Calculated properties

Q: What does r2SCAN give for Ni2TiO4 (#65)?
A: The unit cell volume (Z = 2) is 144.3 Å³.

Q: What does MACE-MPA-0 (machine-learned potential) give for AlTaO4 (#12)?
A: The unit cell volume (24 atoms) is 292.5 Å³ and the volume per atom is 12.19 Å³.

Q: What does optB88-vdW give for BiGaSe2Te (#160)?
A: The unit cell volume (hexagonal axes, Z = 3) is 431.5 Å³.

Q: What does PBE+D3(BJ) give for NbWS4 (#8)?
A: The unit cell volume is 213.3 Å³ and the number of formula units Z is 2.

Task: estimate the r2SCAN result for Sc6In2C (#225).
Answer: unit cell volume (Z = 4) 749.9 Å³ and volume per atom 20.83 Å³

Q: What does CHGNet 0.3.0 (machine-learned potential) give for CoPd3 (#123)?
A: The unit cell volume (Z = 1) is 57.52 Å³.

Task: estimate the PET-OMat-S (machine-learned potential) result for Hg6S3Se2Te (P-4m2).
Answer: unit cell volume 357.9 Å³ and number of formula units Z 1

Q: What does AM05 give for In2PSb (#160)?
A: The unit cell volume (hexagonal axes) is 366.3 Å³ and the number of atoms in the cell is 12.

Task: estimate the r2SCAN result for Gd3(SeO3)4F (P63mc).
Answer: unit cell volume 655.6 Å³, number of atoms in the cell 40 and volume per atom 16.39 Å³

Q: What does r2SCANh give for CaSiP2 (#122)?
A: The unit cell volume (Z = 4) is 346.1 Å³.

Q: What does PET-OMat-S (machine-learned potential) give for TiHfC2 (#123)?
A: The unit cell volume is 45.85 Å³ and the number of formula units Z is 1.

Q: What does r2SCAN give for LuO(OH) (Pmn21)?
A: The unit cell volume (8 atoms) is 86.96 Å³ and the volume per atom is 10.87 Å³.

Q: What does PBE give for Na3Bi2PS6 (P-3m1)?
A: The unit cell volume (12 atoms) is 271.6 Å³.

Task: estimate the PBE0 result for Y2Mo4O15 (#14).
Answer: unit cell volume 680.4 Å³ and number of atoms in the cell 42

Q: What does r2SCAN give for CrTi2S4 (#12)?
A: The unit cell volume (14 atoms) is 238.1 Å³.

Task: estimate the LDA result for W2GeSi3 (Aem2).
Answer: unit cell volume 324.8 Å³ and number of formula units Z 4